With DFT-r2SCAN, we obtain for AlGd3O (P4/mbm, tetragonal) a bulk modulus K of 79 GPa. Calculations on GaCo4Y2Ge3 (P-4m2, tetragonal) with DFT-r2SCAN yield an Y-4d N(EF) per eV per Y atom of 0.66, a Co-3d N(EF) per eV per Co atom of 0.96, a Ga-4s N(EF) per eV per Ga atom of 0.035, a Ga-4p N(EF) per eV per Ga atom of 0.45, a Ge-4s N(EF) per eV per Ge atom of 0.029 and a Ge-4p N(EF) per eV per Ge atom of 0.32. Calculations on NbTaSnO6 (Cm, monoclinic) (biaxially strained by -1% in the (001) plane) with DFT-HSE06 yield a wavenumber of the lowest-lying optical phonon at the Brillouin zone centre (negative if imaginary) of -43.93 cm⁻¹. Calculations on CaPd3In2 (P63/mmc) with DFT-r2SCAN yield a Pd–In nearest-neighbor distance of 2.71 Å and a Ca–Pd nearest-neighbor distance of 3.05 Å.